Computed values

HSE06 + SOC gives holes in Li4TaNb3O12 (R3) a thermopower at 600 K for a doping level of 1e+18 cm⁻³ of 836 uV/K, a thermopower at 600 K for a doping level of 1e+19 cm⁻³ of 637 uV/K, a thermopower at 600 K for a doping level of 1e+20 cm⁻³ of 440 uV/K and a thermopower at 600 K for a doping level of 1e+21 cm⁻³ of 251 uV/K.
r²SCAN + SOC gives negative charge carriers (e⁻) in Bi$_{3}$Mg$_{2}$Sb$_{3}$O$_{14}$ (No. 166) a thermopower at 600 K for a doping level of 1e+18 cm⁻³ of -604 uV/K, a thermopower at 600 K for a doping level of 1e+19 cm⁻³ of -408 uV/K, a thermopower at 600 K for a doping level of 1e+20 cm⁻³ of -225 uV/K and a thermopower at 600 K for a doping level of 1e+21 cm⁻³ of -102 uV/K.